formula  symmetry  system  method  result
scandium selenide (Sc3Se4)  Cmmm, No. 65  (201) slab, terminated by Sc3Se4 over Sc3Se4  DFT-r2SCAN  out-of-plane displacement of outer scandium atoms (positive away from the slab centre) -0.18 Å
Sc-Mg-Ga compound ScMgGa2  P4/mmm, No. 123  (110) slab, terminated by a half layer of Ga over ScMg  DFT-r2SCAN  out-of-plane displacement of outer gallium atoms (positive away from the slab centre) -0.33 Å
monoclinic AgSCN(010)  -  terminated by S over C  DFT-r2SCAN  out-of-plane displacement of outer sulfur atoms (positive away from the slab centre) -0.03 Å
Sr8PtSi2O14(001)  C2, No. 5  terminated by SrO over O  DFT-r2SCAN  out-of-plane displacement of outer strontium atoms (positive away from the slab centre) -0.32 Å; out-of-plane displacement of outer oxygen atoms (positive away from the slab centre) -0.09 Å
ZrVAl  Imma  (001) surface, ending in half a plane of V over Zr  DFT-r2SCAN  out-of-plane displacement of outer vanadium atoms (positive away from the slab centre) -0.16 Å
scandium tantalum nitride (ScTaN2)  P63/mmc, No. 194  (10-11) slab, terminated by a half layer of Sc over Ta  DFT-r2SCAN  out-of-plane displacement of outer scandium atoms (positive away from the slab centre) -0.13 Å
yttrium copper arsenide (YCuAs2)  P4/nmm, No. 129  (100) slab, terminated by YCuAs2 over YCuAs2  DFT-r2SCAN  out-of-plane displacement of outer yttrium atoms (positive away from the slab centre) -0.23 Å; out-of-plane displacement of outer copper atoms (positive away from the slab centre) -0.36 Å
B20 MnSi(110)  P213, No. 198  terminated by Si over MnSi  DFT-r2SCAN  out-of-plane displacement of outer silicon atoms (positive away from the slab centre) 0.07 Å
ScTeSe(010)  Cmcm, No. 63  terminated by Te over ScSe  r²SCAN+rVV10  out-of-plane displacement of outer tellurium atoms (positive away from the slab centre) -0.03 Å
titanium chloride (TiCl3)  C2/c, No. 15  (001) slab, terminated by 3 Cl over 2 Ti, pattern: 2 of 2 that end so  r²SCAN+U+rVV10  out-of-plane displacement of outer chlorine atoms (positive away from the slab centre) 0.01 Å
FeB-type YCu(102)  -  terminated by 2 Cu over Y  DFT-r2SCAN  out-of-plane displacement of outer copper atoms (positive away from the slab centre) -0.23 Å
USbTe  P4/nmm  (001) surface, ending in Te over U  r²SCAN+rVV10  out-of-plane displacement of outer tellurium atoms (positive away from the slab centre) 0.09 Å
Ta-Au-Al compound Ta2AuAl  I4/mmm, No. 139  (112) slab, terminated by Ta2AuAl over Ta2AuAl  DFT-r2SCAN  out-of-plane displacement of outer tantalum atoms (positive away from the slab centre) -0.06 Å; out-of-plane displacement of outer gold atoms (positive away from the slab centre) -0.02 Å; out-of-plane displacement of outer aluminum atoms (positive away from the slab centre) 0.11 Å
MgCdZn2Se4  I-42m  (102) surface, ending in MgCdZn2Se4 over MgCdZn2Se4  r²SCAN+rVV10  out-of-plane displacement of outer selenium atoms (positive away from the slab centre) 0.16 Å; out-of-plane displacement of outer cadmium atoms (positive away from the slab centre) -0.46 Å; out-of-plane displacement of outer zinc atoms (positive away from the slab centre) -0.51 Å; out-of-plane displacement of outer magnesium atoms (positive away from the slab centre) -0.40 Å
TlYTe2  R-3m  (01-12) surface, ending in Te over TlY  r²SCAN+rVV10  out-of-plane displacement of outer tellurium atoms (positive away from the slab centre) 0.00 Å
Rb2Pb(SeO4)2  R-3m  (10-11) surface, ending in half a plane of Pb over Rb  DFT-r2SCAN  out-of-plane displacement of outer lead atoms (positive away from the slab centre) -0.60 Å
In2SeS2(110)  I41md, No. 109  terminated by In over a half layer of S and Se  r²SCAN+rVV10  out-of-plane displacement of outer indium atoms (positive away from the slab centre) -0.51 Å
lanthanum gallium nitride (La2GaN3)  C2/c, No. 15  (010) slab, terminated by 2 La over 2 N  DFT-r2SCAN  out-of-plane displacement of outer lanthanum atoms (positive away from the slab centre) -0.11 Å
BaCu2GeS4(10-10)  P3121, No. 152  terminated by S over S and BaCu  DFT-r2SCAN  out-of-plane displacement of outer sulfur atoms (positive away from the slab centre) -0.72 Å
TbAg2In  Fm-3m  (110) surface, ending in TbAg2In over TbAg2In  DFT-r2SCAN  out-of-plane displacement of outer terbium atoms (positive away from the slab centre) 0.06 Å; out-of-plane displacement of outer silver atoms (positive away from the slab centre) 0.02 Å; out-of-plane displacement of outer indium atoms (positive away from the slab centre) -0.04 Å
Y3Co4B4N3(101)  I4/mmm, No. 139  terminated by a half layer of Y over Co, B, N and Y  DFT-r2SCAN  out-of-plane displacement of outer yttrium atoms (positive away from the slab centre) -0.17 Å
Ca2Fe(PO4)2·4H2O  P-1  (100) surface, ending in O over H  r²SCAN+U  out-of-plane displacement of outer oxygen atoms (positive away from the slab centre) -0.08 Å
Co(VO)2(PO4)2(10-1)  P21/c, No. 14  terminated by V over 2 O  r²SCAN+U  out-of-plane displacement of outer vanadium atoms (positive away from the slab centre) -0.19 Å
barium tin sulfide (BaSnS3)  Pnma, No. 62  (001) slab, terminated by a half layer of S over Sn, S, Ba, S, S, Ba, S, Sn and 2 S  r²SCAN+rVV10  out-of-plane displacement of outer sulfur atoms (positive away from the slab centre) -0.04 Å